First-principles data

Ba₂CaBi₂ (Cmc2₁) / r²SCAN / refractive index for polarisation parallel to the a-axis: 2.939 / n (E ∥ b): 2.874 / refractive index for light polarized along the c axis: 2.916
K2ZnSi2O6 (C2221) / r²SCAN / refractive index for polarisation parallel to the a-axis: 1.587 / n (E ∥ b): 1.604 / refractive index for light polarized along the c axis: 1.603
Mg3Se2S (Cc) / r2SCAN and r2SCAN+rVV10 / index of refraction (polarization at polar angle 78° from z, azimuth 180° from x): 2.023 / n (E ∥ b): 2.024 / index of refraction (polarization at polar angle 12° from z, azimuth 0° from x): 2.024
Zn2TeSe (I-42d) / r2SCAN and r2SCAN+rVV10 / refractive index n_⊥ for polarisation normal to c: 2.678 / refractive index for light polarized along the c axis: 2.686
SrZrSi₂O₇ (C2) / r²SCAN / index of refraction (polarization at polar angle 16° from z, azimuth 180° from x): 1.758 / n (E ∥ b): 1.792 / index of refraction (polarization at polar angle 74° from z, azimuth 0° from x): 1.806
wurtzite MgSe (P63mc) / r²SCAN / refractive index n_⊥ for polarisation normal to c: 2.050 / refractive index for light polarized along the c axis: 2.074 [expt.: MgSe (phase not stated): refractive index = 2.42 (at 589 nm), refractive index = 2.44 (at 589 nm)]
BaSrMgSbP (Cmc2₁) / r²SCAN / refractive index for polarisation parallel to the a-axis: 2.833 / n (E ∥ b): 2.806 / refractive index for light polarized along the c axis: 2.853
Sr3La(CN2)2F5 (Cm) / r²SCAN / index of refraction (polarization at polar angle 75° from z, azimuth 180° from x): 1.659 / index of refraction (polarization at polar angle 15° from z, azimuth 0° from x): 1.719 / n (E ∥ b): 1.864